DFT results

compound	symmetry	case	method	result
In2SiTe	#122	-	r²SCAN+rVV10	heat capacity Cv at 50 K 42.8 J/(mol K); heat capacity Cv at 100 K 68.0 J/(mol K); heat capacity Cv at 200 K 87.2 J/(mol K); heat capacity Cv at 298 K 93.6 J/(mol K); heat capacity Cv at 600 K 98.0 J/(mol K); heat capacity Cv at 1000 K 99.2 J/(mol K)
Al3Co2Fe2Si	#123	ordered P4/mmm structure with 25% unlike-atom pairs	PBEsol+DMFT	electronic specific heat coefficient 15.624 mJ/(mol K²)
Ta2Pt9Zn	P4/mmm	-	r2SCAN meta-GGA	formation energy relative to the convex hull 16 meV atom⁻¹; cohesive energy per atom 6.38 eV atom⁻¹; DOS at the Fermi level 0.09 per eV per atom; unrenormalised electronic heat capacity coefficient 2.5 mJ/(mol K²); ρ 19.64 g cm⁻³; DFT+SOC formation energy -0.647 eV atom⁻¹
SnMg5Y6	#65	-	r2SCAN meta-GGA	formation energy relative to the convex hull 25 meV atom⁻¹; cohesive energy per atom 3.30 eV atom⁻¹; DOS at the Fermi level 0.88 per eV per atom; unrenormalised electronic heat capacity coefficient 25.0 mJ/(mol K²); ρ 3.94 g cm⁻³; DFT+SOC formation energy -0.254 eV atom⁻¹